Simulation summary

| Compound | Symmetry | Functional | Result |
|---|---|---|---|
| cubic MgRuIrSn | F-43m, #216 | M06-SX | volume 15.5 Å³ per atom |
| BeMgZn2Te4 | P-42m | HSE06 | calculated band-gap energy 2.58 eV |
| Sn2SeBrCl | P2/c | HSE06 | calculated minimum direct band gap 1.63 eV; calculated electronic band gap Eg with SOC included 1.33 eV; calculated spin-orbit-corrected direct band-gap energy 1.59 eV |
| trigonal NaAgGa2Cl8 | P-3, #147 | r²SCAN+rVV10 shifted to the HSE06 gap | long-wavelength refractive index 1.73; electronic dielectric constant 3.01; index of refraction n for 589 nm light 1.76; double refraction at long wavelengths 0.003; birefringence at 589 nm 0.003; νd 39 |
| hexagonal ZrCo3B2 | P6/mmm, #191 | r2SCAN | density of states at the Fermi level 0.49 per eV per atom |
| tetragonal SrRuZn2Ga | P4/mmm, #123 | r2SCAN | electron occupation of the 4d subshell per ruthenium atom 8.0; normalized first moment of the occupied Ru 4d projected density of states about EF -2.07 eV; electron occupation of the 3d subshell per zinc atom 10; normalized first moment of the occupied Zn 3d projected density of states about EF -6.89 eV; electron occupation of the 4s subshell per gallium atom 1.5; normalized first moment of the occupied Ga 4s projected density of states about EF -6.06 eV |
| monoclinic MgFe3(P2O7)2 | P21/c, #14 | r²SCAN+U | calculated minimum direct band gap 3.34 eV |
| ScNbO4 | Pnc2 | r2SCAN | shortest Nb–O distance 1.88 Å; shortest Sc–O distance 2.09 Å |